Calculated properties

Task: estimate the r2SCAN result for Ag2AuV3S6 (space group P-62m).
Answer: Pugh's ratio B/G 1.87, longitudinal sound velocity v_L 4.64 km s⁻¹, transverse acoustic velocity 2.59 km s⁻¹, mean sound speed 2.89 km s⁻¹, Debye temperature T_D 332 K and lower limit of lattice thermal conductivity 0.82 W m⁻¹ K⁻¹

Q: What does r2SCAN give for FeNiAs (space group Pm) (remark: metallic, and in good metals electrons carry most of the heat)?
A: The Pugh's ratio B/G is 2.67, the longitudinal sound velocity v_L is 5.07 km s⁻¹, the transverse acoustic velocity is 2.54 km s⁻¹, the mean sound speed is 2.84 km s⁻¹, the Debye temperature T_D is 361 K and the lower limit of lattice thermal conductivity is 1.0 W m⁻¹ K⁻¹.

Task: estimate the r2SCAN result for TaVSi (space group P-62m) (remark: metallic, and in good metals electrons carry most of the heat).
Answer: Pugh's ratio B/G 1.64, longitudinal sound velocity v_L 6.19 km s⁻¹, transverse acoustic velocity 3.59 km s⁻¹, mean sound speed 3.98 km s⁻¹, Debye temperature T_D 485 K and lower limit of lattice thermal conductivity 1.2 W m⁻¹ K⁻¹

Task: estimate the r2SCAN result for ZrSiAs2 (space group Pm) (remark: metallic, and in good metals electrons carry most of the heat).
Answer: Pugh's ratio B/G 1.39, longitudinal sound velocity v_L 5.94 km s⁻¹, transverse acoustic velocity 3.60 km s⁻¹, mean sound speed 3.98 km s⁻¹, Debye temperature T_D 447 K and lower limit of lattice thermal conductivity 1.0 W m⁻¹ K⁻¹

Task: estimate the r2SCAN+U result for Zn3Cr3O8 (space group R-3m, rhombohedral).
Answer: Pugh's ratio B/G 2.67, longitudinal sound velocity v_L 7.24 km s⁻¹, transverse acoustic velocity 3.62 km s⁻¹, mean sound speed 4.06 km s⁻¹, Debye temperature T_D 554 K and lower limit of lattice thermal conductivity 1.7 W m⁻¹ K⁻¹

Q: What does r2SCAN give for Ca2Ir4PtB4 (space group Fmmm, orthorhombic) (remark: metallic, and in good metals electrons carry most of the heat)?
A: The Pugh's ratio B/G is 1.82, the longitudinal sound velocity v_L is 5.37 km s⁻¹, the transverse acoustic velocity is 3.03 km s⁻¹, the mean sound speed is 3.37 km s⁻¹, the Debye temperature T_D is 416 K and the lower limit of lattice thermal conductivity is 1.1 W m⁻¹ K⁻¹.

Q: What does r2SCAN give for Nb6WGa (space group Pm-3, cubic) (remark: metallic, and in good metals electrons carry most of the heat)?
A: The Pugh's ratio B/G is 2.52, the longitudinal sound velocity v_L is 5.49 km s⁻¹, the transverse acoustic velocity is 2.80 km s⁻¹, the mean sound speed is 3.14 km s⁻¹, the Debye temperature T_D is 360 K and the lower limit of lattice thermal conductivity is 0.92 W m⁻¹ K⁻¹.

Q: What does r2SCAN+rVV10 give for Ag2ScGaSe4 (space group I-4, tetragonal)?
A: The Pugh's ratio B/G is 5.48, the longitudinal sound velocity v_L is 3.71 km s⁻¹, the transverse acoustic velocity is 1.42 km s⁻¹, the mean sound speed is 1.61 km s⁻¹, the Debye temperature T_D is 162 K and the lower limit of lattice thermal conductivity is 0.42 W m⁻¹ K⁻¹.

Task: estimate the r2SCAN result for Y4Ni4Ga (space group C2/m) (remark: metallic, and in good metals electrons carry most of the heat).
Answer: Pugh's ratio B/G 3.97, longitudinal sound velocity v_L 4.34 km s⁻¹, transverse acoustic velocity 1.88 km s⁻¹, mean sound speed 2.13 km s⁻¹, Debye temperature T_D 237 K and lower limit of lattice thermal conductivity 0.63 W m⁻¹ K⁻¹

Task: estimate the r2SCAN result for SrIn2Sn (space group P21/m, monoclinic) (remark: metallic, and in good metals electrons carry most of the heat).
Answer: Pugh's ratio B/G 3.06, longitudinal sound velocity v_L 3.00 km s⁻¹, transverse acoustic velocity 1.43 km s⁻¹, mean sound speed 1.61 km s⁻¹, Debye temperature T_D 152 K and lower limit of lattice thermal conductivity 0.33 W m⁻¹ K⁻¹

Task: estimate the r2SCAN result for Ta3Ga2C (space group P4132, cubic) (remark: metallic, and in good metals electrons carry most of the heat).
Answer: Pugh's ratio B/G 1.85, longitudinal sound velocity v_L 5.34 km s⁻¹, transverse acoustic velocity 2.99 km s⁻¹, mean sound speed 3.33 km s⁻¹, Debye temperature T_D 407 K and lower limit of lattice thermal conductivity 1.1 W m⁻¹ K⁻¹

Task: estimate the r2SCAN result for Au7Ge (space group Fm-3m, cubic) (remark: metallic, and in good metals electrons carry most of the heat).
Answer: Pugh's ratio B/G 8.60, longitudinal sound velocity v_L 3.07 km s⁻¹, transverse acoustic velocity 0.97 km s⁻¹, mean sound speed 1.11 km s⁻¹, Debye temperature T_D 127 K and lower limit of lattice thermal conductivity 0.41 W m⁻¹ K⁻¹

Task: estimate the r2SCAN+rVV10 result for PaF5 (space group I4/m, tetragonal).
Answer: Pugh's ratio B/G 1.86, longitudinal sound velocity v_L 2.96 km s⁻¹, transverse acoustic velocity 1.66 km s⁻¹, mean sound speed 1.85 km s⁻¹, Debye temperature T_D 223 K and lower limit of lattice thermal conductivity 0.57 W m⁻¹ K⁻¹

Task: estimate the r2SCAN result for Co6NiP4 (space group P-6m2, hexagonal) (remark: metallic, and in good metals electrons carry most of the heat).
Answer: Pugh's ratio B/G 2.41, longitudinal sound velocity v_L 6.92 km s⁻¹, transverse acoustic velocity 3.57 km s⁻¹, mean sound speed 4.00 km s⁻¹, Debye temperature T_D 540 K and lower limit of lattice thermal conductivity 1.6 W m⁻¹ K⁻¹

Q: What does r2SCAN give for Nb5Au2 (space group I4/mmm, tetragonal) (remark: metallic, and in good metals electrons carry most of the heat)?
A: The Pugh's ratio B/G is 5.14, the longitudinal sound velocity v_L is 4.48 km s⁻¹, the transverse acoustic velocity is 1.76 km s⁻¹, the mean sound speed is 2.00 km s⁻¹, the Debye temperature T_D is 227 K and the lower limit of lattice thermal conductivity is 0.65 W m⁻¹ K⁻¹.

Q: What does r2SCAN+rVV10 give for Ag2CuTaTe4 (space group P-42m)?
A: The Pugh's ratio B/G is 1.90, the longitudinal sound velocity v_L is 2.60 km s⁻¹, the transverse acoustic velocity is 1.44 km s⁻¹, the mean sound speed is 1.61 km s⁻¹, the Debye temperature T_D is 155 K and the lower limit of lattice thermal conductivity is 0.32 W m⁻¹ K⁻¹.

Q: What does r2SCAN give for LaIr2GeAs (space group P4/nmm) (remark: metallic, and in good metals electrons carry most of the heat)?
A: The Pugh's ratio B/G is 2.36, the longitudinal sound velocity v_L is 4.63 km s⁻¹, the transverse acoustic velocity is 2.41 km s⁻¹, the mean sound speed is 2.69 km s⁻¹, the Debye temperature T_D is 302 K and the lower limit of lattice thermal conductivity is 0.74 W m⁻¹ K⁻¹.

Task: estimate the r2SCAN result for Zr6Ni2N (space group C2/m, monoclinic) (remark: metallic, and in good metals electrons carry most of the heat).
Answer: Pugh's ratio B/G 2.36, longitudinal sound velocity v_L 5.36 km s⁻¹, transverse acoustic velocity 2.79 km s⁻¹, mean sound speed 3.12 km s⁻¹, Debye temperature T_D 354 K and lower limit of lattice thermal conductivity 0.89 W m⁻¹ K⁻¹

Q: What does r2SCAN give for Zr2Te (space group Pnma, orthorhombic) (remark: metallic, and in good metals electrons carry most of the heat)?
A: The Pugh's ratio B/G is 2.09, the longitudinal sound velocity v_L is 4.93 km s⁻¹, the transverse acoustic velocity is 2.67 km s⁻¹, the mean sound speed is 2.98 km s⁻¹, the Debye temperature T_D is 311 K and the lower limit of lattice thermal conductivity is 0.71 W m⁻¹ K⁻¹.

Task: estimate the r2SCAN+rVV10 result for La6Bi2Sb3Se (space group C2/m) (remark: metallic, and in good metals electrons carry most of the heat).
Answer: Pugh's ratio B/G 1.74, longitudinal sound velocity v_L 3.87 km s⁻¹, transverse acoustic velocity 2.21 km s⁻¹, mean sound speed 2.46 km s⁻¹, Debye temperature T_D 225 K and lower limit of lattice thermal conductivity 0.44 W m⁻¹ K⁻¹

Task: estimate the r2SCAN result for LaMg2Ru (space group Cmcm) (remark: metallic, and in good metals electrons carry most of the heat).
Answer: Pugh's ratio B/G 2.21, longitudinal sound velocity v_L 3.90 km s⁻¹, transverse acoustic velocity 2.07 km s⁻¹, mean sound speed 2.31 km s⁻¹, Debye temperature T_D 241 K and lower limit of lattice thermal conductivity 0.55 W m⁻¹ K⁻¹

Task: estimate the r2SCAN result for La8Ge5P (space group I-4, tetragonal) (remark: metallic, and in good metals electrons carry most of the heat).
Answer: Pugh's ratio B/G 1.89, longitudinal sound velocity v_L 3.87 km s⁻¹, transverse acoustic velocity 2.16 km s⁻¹, mean sound speed 2.40 km s⁻¹, Debye temperature T_D 233 K and lower limit of lattice thermal conductivity 0.48 W m⁻¹ K⁻¹

Task: estimate the r2SCAN result for Hf2ZrZnN (space group Cmcm, orthorhombic) (remark: metallic, and in good metals electrons carry most of the heat).
Answer: Pugh's ratio B/G 1.58, longitudinal sound velocity v_L 5.20 km s⁻¹, transverse acoustic velocity 3.04 km s⁻¹, mean sound speed 3.38 km s⁻¹, Debye temperature T_D 394 K and lower limit of lattice thermal conductivity 0.97 W m⁻¹ K⁻¹

Task: estimate the r2SCAN result for YCu2Ga5 (space group Immm, orthorhombic) (remark: metallic, and in good metals electrons carry most of the heat).
Answer: Pugh's ratio B/G 2.07, longitudinal sound velocity v_L 4.69 km s⁻¹, transverse acoustic velocity 2.54 km s⁻¹, mean sound speed 2.84 km s⁻¹, Debye temperature T_D 331 K and lower limit of lattice thermal conductivity 0.84 W m⁻¹ K⁻¹

Q: What does r2SCAN give for CaFeNiAs2 (space group I-4m2, tetragonal) (remark: metallic, and in good metals electrons carry most of the heat)?
A: The Pugh's ratio B/G is 2.31, the longitudinal sound velocity v_L is 4.22 km s⁻¹, the transverse acoustic velocity is 2.21 km s⁻¹, the mean sound speed is 2.47 km s⁻¹, the Debye temperature T_D is 284 K and the lower limit of lattice thermal conductivity is 0.72 W m⁻¹ K⁻¹.

Q: What does r2SCAN give for La6Ir2O (space group P21/c, monoclinic) (remark: metallic, and in good metals electrons carry most of the heat)?
A: The Pugh's ratio B/G is 2.74, the longitudinal sound velocity v_L is 3.11 km s⁻¹, the transverse acoustic velocity is 1.54 km s⁻¹, the mean sound speed is 1.73 km s⁻¹, the Debye temperature T_D is 170 K and the lower limit of lattice thermal conductivity is 0.38 W m⁻¹ K⁻¹.

Q: What does r2SCAN give for Cu2C3S3 (space group P-1, triclinic) (remark: metallic, and in good metals electrons carry most of the heat)?
A: The Pugh's ratio B/G is 2.52, the longitudinal sound velocity v_L is 5.09 km s⁻¹, the transverse acoustic velocity is 2.59 km s⁻¹, the mean sound speed is 2.90 km s⁻¹, the Debye temperature T_D is 353 K and the lower limit of lattice thermal conductivity is 0.95 W m⁻¹ K⁻¹.

Q: What does r2SCAN give for Pd3AuAs8 (space group R-3) (remark: metallic, and in good metals electrons carry most of the heat)?
A: The Pugh's ratio B/G is 2.05, the longitudinal sound velocity v_L is 4.85 km s⁻¹, the transverse acoustic velocity is 2.63 km s⁻¹, the mean sound speed is 2.94 km s⁻¹, the Debye temperature T_D is 329 K and the lower limit of lattice thermal conductivity is 0.80 W m⁻¹ K⁻¹.

Q: What does r2SCAN+rVV10 give for Y8GeSi3Te4 (space group R-3m) (remark: metallic, and in good metals electrons carry most of the heat)?
A: The Pugh's ratio B/G is 1.53, the longitudinal sound velocity v_L is 4.84 km s⁻¹, the transverse acoustic velocity is 2.86 km s⁻¹, the mean sound speed is 3.17 km s⁻¹, the Debye temperature T_D is 313 K and the lower limit of lattice thermal conductivity is 0.65 W m⁻¹ K⁻¹.

Task: estimate the r2SCAN+rVV10 result for Ba4NiRhZn2 (space group P-6m2, hexagonal).
Answer: Pugh's ratio B/G 3.77, longitudinal sound velocity v_L 2.40 km s⁻¹, transverse acoustic velocity 1.06 km s⁻¹, mean sound speed 1.20 km s⁻¹, Debye temperature T_D 108 K and lower limit of lattice thermal conductivity 0.23 W m⁻¹ K⁻¹

Task: estimate the r2SCAN result for V2MnPd9 (space group P4/mmm) (remark: metallic, and in good metals electrons carry most of the heat).
Answer: Pugh's ratio B/G 2.51, longitudinal sound velocity v_L 5.04 km s⁻¹, transverse acoustic velocity 2.57 km s⁻¹, mean sound speed 2.88 km s⁻¹, Debye temperature T_D 350 K and lower limit of lattice thermal conductivity 0.94 W m⁻¹ K⁻¹

Q: What does r2SCAN give for Ca2MgCu4Ga3 (space group P-4m2, tetragonal) (remark: metallic, and in good metals electrons carry most of the heat)?
A: The Pugh's ratio B/G is 3.11, the longitudinal sound velocity v_L is 4.42 km s⁻¹, the transverse acoustic velocity is 2.10 km s⁻¹, the mean sound speed is 2.36 km s⁻¹, the Debye temperature T_D is 268 K and the lower limit of lattice thermal conductivity is 0.70 W m⁻¹ K⁻¹.